Simulation summary

Within HSE06 hybrid DFT, triclinic Li₄Fe(As₃O₉)₂·4H₂O (space group #2) (temperature: 300) is found to have a relative weight of the four-phonon channel in the scattering of phonons that carry heat, from HSE06-based Boltzmann transport at 300 K of 20.9 % and a phonon mean free path at 50% cumulative lattice thermal conductivity at 300 K (BTE, HSE06) of 10.5 nm.
Within HSE06 hybrid DFT, Be4B6O12S (space group I-43m) (temperature: 300) is found to have a relative weight of the four-phonon channel in the scattering of phonons that carry heat, from HSE06-based Boltzmann transport at 300 K of 2.1 %.